Computed values

Calculations on hexagonal Ti$_4$InC$_2$S (P-6m2) with GGA-PBEsol yield a cell volume V of 107.1 Å³, a number of atoms in the cell of 8 and a volume per atom of 13.39 Å³.

With r²SCAN, we obtain for C15 PrNi$_2$ a unit cell volume of 389.3 Å³ and a number of atoms in the cell of 24.

Calculations on cubic B$_4$AsN$_3$ (P-43m) with PET-MAD-S 1.6 (machine-learned potential) yield a volume of the unit cell (8 atoms) of 62.26 Å³.

With GGA-PBEsol, we obtain for orthorhombic PdTeS (Pca2$_1$) a volume of the conventional unit cell of 257.1 Å³ and a number of atoms in the cell of 12.

Calculations on cubic RbHgCl$_3$ (Pm-3m) with r²SCAN+rVV10 yield a unit-cell volume (5 atoms) of 144.6 Å³.

Calculations on monoclinic SiO$_2$ (silica) (C2/c) with optB88-vdW yield a volume of the unit cell (24 atoms) of 325.5 Å³.

With r²SCAN, we obtain for Pd5Se (Cmmm) a unit cell volume (Z = 2) of 184.1 Å³.

Calculations on TaP (P-6m2) with GGA-PBEsol yield a unit cell volume of 30.99 Å³ and a number of formula units Z of 1.

With SevenNet-l3i5 (machine-learned potential), we obtain for orthorhombic NbCo$_6$Ag$_5$ (Cmmm) a cell volume V (24 atoms) of 351.4 Å³.

With PET-MAD-S 1.6 (machine-learned potential), we obtain for trigonal KSnGaF$_6$ (P312) a cell volume of 142.8 Å³ and a number of atoms in the cell of 9.

Calculations on hexagonal LaC$_8$ (P6/mmm) with r²SCAN+rVV10 yield a unit-cell volume (9 atoms) of 101.2 Å³.

Calculations on TaGe2 (I4/mmm) with r²SCAN yield a cell volume V (Z = 2) of 96.53 Å³.